Task: estimate the r2SCAN meta-GGA result for monoclinic CuCoBr4 (P2/m).
Answer: shear modulus of elasticity 8 GPa and elastic modulus 21 GPa

Task: estimate the r2SCAN meta-GGA result for trigonal SrCaAl2Si2 (P-3m1).
Answer: Vzz at the Sr nucleus 0.81 ×10²¹ V/m², ηQ(Sr) 0.00, magnitude of e²qQ/h at the Sr site 5.94 MHz, highest-frequency Sr NQR line 0.990 MHz, Vzz at the Ca nucleus 0.52 ×10²¹ V/m² and ηQ(Ca) 0.00

Q: What does r2SCAN meta-GGA give for tetragonal Sc3TiIn4 (P4/mmm)?
A: The electron occupation of the 3d subshell per scandium atom is 1.9, the centre of gravity of the occupied Sc 3d states with respect to the Fermi energy is -1.42 eV, the electron occupation of the 3d subshell per titanium atom is 2.9, the centre of gravity of the occupied Ti 3d states with respect to the Fermi energy is -1.60 eV, the electron occupation of the 5s subshell per indium atom is 1.1 and the centre of gravity of the occupied In 5s states with respect to the Fermi energy is -6.05 eV.

Task: estimate the MACE-MPA-0 (machine-learned potential) result for Ni (Fm-3m) (-0.75% uniaxial strain along [111]).
Answer: E(ε) − E(0) 0.653 meV/atom and longitudinal stress in uniaxial tension (+) or compression (−) -2.565 GPa